Computed values

When BeCu₂Cl₄ in I4̄2m, #121 (P = 16 GPa) is calculated with GFN1-xTB (tight binding) (remark: doubtful: it relaxed to a cell whose proportions differ from the given one's by over 8%), the calculated direct band gap is 3.159 eV.
When the (011) facet of CoNi in Pmma, #51 is calculated with r2SCAN meta-GGA, the γ_surf is 2.41 J/m2.
We ran r2SCAN meta-GGA on SrCeAg₂F₈ in Pmmm, #47 and found that its shortest Ce–F bond length is 2.22 Å, its shortest Ag–F bond length is 2.39 Å and its shortest Sr–F bond length is 2.44 Å.
We ran r2SCAN meta-GGA on barium tellurate (BaTeO₄) in P2₁/c, #14 and found that its calculated SOC-corrected minimum direct gap is 3.11 eV.
When the (110) surface of Ba2PaO4 in Pbam is calculated with r2SCAN meta-GGA, the γ_surf is 0.57 J/m2.
When K₂PrCl₅ in Pnma, #62 (temp. 300 K) is calculated with r2SCAN+rVV10, the median mean free path of heat carriers is 11 nm, the median velocity of the phonons responsible for heat conduction is 1.8 km/s and the κ-weighted median phonon relaxation time is 5.6 ps.
We ran r2SCAN+rVV10 on C₇H₈N₂S in P2₁/c, #14 and found that its shortest H–N bond length is 1.03 Å, its shortest C–H bond length is 1.08 Å, its shortest C–N bond length is 1.30 Å, its C–C nearest-neighbor distance is 1.37 Å and its shortest C–S bond length is 1.71 Å.
When GaPS2Se2 in C2 is calculated with GGA-PBEsol, the softest optical mode frequency at q = 0 (negative if unstable) is 53.68 1/cm, the average high-frequency dielectric constant is 6.878, the mean κ_lat (T = 300 K) is 2.670 W/m-K, the Tr(κ_L)/3 at 300 K with zero isotopic mass variance is 2.716 W/m-K and the zero-frequency electronic refractive index (directional average) is 2.623.
When a neutral C interstitial (Cᵢ) in ZrCo₄Pd in F4̄3m, #216 (supercell of 24 atoms) is calculated with HSE06 hybrid DFT, the N(E) within ~0.4 eV of E_F is 0.312 states/eV per atom, the spin polarisation of the electronic states near the Fermi level is 8.02 %, the cell spin magnetic moment is 30.01 μB and the highest spin magnetic moment among all atomic sites is 2.180 μB.
We ran GGA-PBEsol on TaNbInGe in P3̄m1, #164 and found that its enthalpy of formation is 0.11 eV/atom.
We ran r2SCAN+U on Ba₃Sc₂NpO₉ in P3̄m1, #164 and found that its magnetization is 0.052 T.
When Mg₃FeRh₄ in Pmmm, #47 is calculated with r2SCAN meta-GGA, the elastic stiffness C44 is 60.8 GPa, the elastic stiffness C55 is 87.9 GPa and the elastic stiffness C66 is 87.6 GPa.
When Pd₃Au₄In in Immm, #71 is calculated with r2SCAN meta-GGA, the electronic density of states at the Fermi level N(E_F) is 0.37 per eV per atom.
We ran SevenNet-l3i5 (machine-learned potential) on K₂RbBiF₆ in R3, #146 and found that its V/N is 21.9 Å³ per atom.
We ran GGA-PBEsol on Hf₅Mo₄ in P3̄m1, #164 (remark: without LO-TO splitting) and found that its highest Γ-point phonon frequency is 211 1/cm.
We ran r2SCAN+U on double perovskite Dy₂NiMnO₆ and found that its elastic stiffness C11 is 300 GPa, its elastic stiffness C12 is 156 GPa, its elastic stiffness C13 is 127 GPa, its elastic stiffness C22 is 307 GPa, its elastic stiffness C23 is 143 GPa and its elastic stiffness C33 is 322 GPa.
When MgSiAsP in Cc (at 600 K) is calculated with r2SCAN meta-GGA, the size of cubic forces relative to harmonic forces in per cent for classical thermal motion is 23, the percentage of the inverse lifetime of heat-carrying phonons due to four-phonon collisions is 12 and the coherence contribution to lattice thermal conductivity in percent is 2.
We ran r2SCAN+U on BiPuO₄ in I4₁/amd, #141 and found that its L* (CIELAB colour) is 49, its redness (a*) is -5, its CIELAB b* is -4 and its chroma (C*_ab) is 6.
When Y₂RuZnC in P4/mmm, #123 ((100) biaxial strain, ε = +1%) is calculated with PET-OMat-S (machine-learned potential), the strain energy is 3.656 meV atom⁻¹ and the average in-plane normal stress (+ tensile, − compressive) is 2.973 GPa.
When Na₂GaBS₄ in I4̄, #82 is calculated with r2SCAN meta-GGA, the calculated minimum vertical gap between the valence and conduction bands is 3.78 eV.
We ran r2SCAN with HSE06 band edges on Ca-site Li (Li_Ca) in SrCa₅O₆ in C2/m, #12 (4h site at (0, 0.17, 0.5)) (remark: further charges may be stable) and found that its 0–0 transition energy for electron capture starting from charge state 0 is 4.27 eV, its d_FC (electron capture, initial charge state 0) is 1.05 eV, its ⟨ħω⟩ (e⁻ capture, initial q = 0) is 46 meV, its lower-bound estimate of the Huang–Rhys parameter S for electron trapping in charge state 0 is 23.0, its classical ΔE_b for nonradiative electron capture at charge 0 is 2.48 eV and its peak emission energy E_em for electron capture at charge 0 (if radiative) is 3.22 eV.
When Zn₃BeSe₄ in P4̄3m, #215 (temp. 300 K) is calculated with r2SCAN meta-GGA, the wavenumber below which vibrational modes carry 50% of the heat current is 54 1/cm and the wavenumber below which vibrational modes carry 90% of the heat current is 96 1/cm.
When LaYbH₂O₄ in Pm, #6 ((100) biaxial strain, ε = -2.4%) is calculated with TASK (remark: 4f levels left out), the calculated direct band gap is 5.903 eV.
We ran r2SCAN+rVV10 on TlMgBr₃ in Pnma, #62 and found that its shortest Mg–Br bond length is 2.59 Å and its shortest Tl–Br bond length is 3.31 Å.